Computed values

| compound | symmetry | case | method | remark | result |
|---|---|---|---|---|---|
| Ga4SiO8 | #12 | silicon self-interstitial | DD-RSH-CAM | - | acceptor ionization energy (-1/0) 6.06 eV; (-1/0) thermodynamic transition level below the conduction band edge 0.26 eV |
| ZrO2 | P42/nmc | interstitial Ru | r2SCAN with HSE06 band edges | further charges may be stable | (+3/+4) thermodynamic transition level above the valence band edge 1.70 eV; (+3/+4) thermodynamic transition level below the conduction band edge 4.01 eV; (+2/+3) thermodynamic transition level above the valence band edge 2.27 eV; (+2/+3) thermodynamic transition level below the conduction band edge 3.44 eV; (0/+2) thermodynamic transition level above the valence band edge 4.28 eV; (0/+2) thermodynamic transition level below the conduction band edge 1.42 eV |
| LaZnSbO | #129 | substitutional lithium impurity at the zinc site | HSE | - | acceptor ionization energy (-1/0) 0.01 eV; (-1/0) thermodynamic transition level below the conduction band edge 0.57 eV |
| α-ZrW2O8 | - | substitutional aluminum impurity at the zirconium site | HSE | further charges may be stable | acceptor ionization energy (-1/0) 1.32 eV; (-1/0) thermodynamic transition level below the conduction band edge 3.86 eV |